Simulation summary

KAg2VO4 (C2/c) / r2SCAN+rVV10 / total spin moment per formula unit: 0.00 μB
GdBi31O16Se31S (P4mm, #99) / r2SCAN+rVV10 (remark: the magnetic order is undecided) / net magnetisation per formula unit: 7.00 μ_B
Li2Pt2ZnGe2 (lithium platinum zinc germanide) (Pmm2, #25) / r2SCAN / total magnetic moment per formula unit: 0.00 μB
Rb2KBa2W2O8(AsO4) (P-1) / r2SCAN / magnetic moment: 0.00 μB/formula unit
Cu3Au-type TaIr3 / PBE / net magnetisation per formula unit: 0.00 μ_B
VWO5 (vanadium tungsten oxide) (P4/n, #85) / r2SCAN+D3(BJ) (remark: other calculations of this phase find no net moment) / magnetic moment: 1.00 μB/formula unit
γ-Sr2GeSe4 / r2SCAN / net magnetisation per formula unit: 0.00 μ_B
AlS (aluminum sulfide) (Imm2, #44) / r2SCAN / total spin moment: 0.00 μB/formula unit
KCoPdF6 (potassium cobalt palladium fluoride) (P1, #1) / r2SCAN+U / net moment per formula unit: 0.00 μB
Tl5Lu3Y2O10 (C2/m) / HSE06+D3 / total spin moment: 0.00 μB/formula unit
post-perovskite NaCoF3 / HSE06 (remark: other calculations of this phase find no net moment) / magnetic moment per formula unit: 3.0 μB
CsRbTcF6 (cesium rubidium technetium fluoride) (P-31c, #163) / r2SCAN / net magnetic moment: 3.00 μB per formula unit
CaLaZn10 intermetallic (P6/mmm, #191) / r2SCAN / magnetic moment per formula unit: 0.00 μB
SrAsFeMnO6 (R3, #146) / PBE+U (remark: not the ground state) / net magnetisation per formula unit: 8.0 μ_B
CuS (copper sulfide) (P-6m2, #187) / r2SCAN+rVV10 / magnetic moment: 0.00 μB per formula unit
CoNi2 intermetallic (Immm, #71) / HISS / net magnetisation: 3.34 μB per formula unit
NiFe intermetallic (R-3m, #166) / PBE / magnetic moment per formula unit: 3.22 μB
Nd3Bi7 (Immm) / r2SCAN+rVV10 (remark: 4f moments left out) / magnetic moment: 0.00 μB/formula unit
MoGaOCl4 (C2, #5) / rVV10 (remark: another spin order may be lower) / magnetic moment: 1.00 μB/formula unit
Ni3Sb (nickel antimonide) (Pm-3m, #221) / r2SCAN (remark: the magnetic order is undecided) / magnetic moment per formula unit: 0.4 μB
Na5Co3F14 (sodium cobalt fluoride) (P21/c, #14) / r2SCAN+U / magnetic moment per formula unit: 4.00 μB
LiFe2F6 (lithium iron fluoride) (P2, #3) / r2SCAN+U / total spin moment: 5.00 μB per formula unit
Eu3TaAs3O (Pnma) / r2SCAN+rVV10 / net magnetisation: 21.00 μB per formula unit
Rh7IrAl8 intermetallic (Pm-3m, #221) / r2SCAN / total spin moment: 0.00 μB per formula unit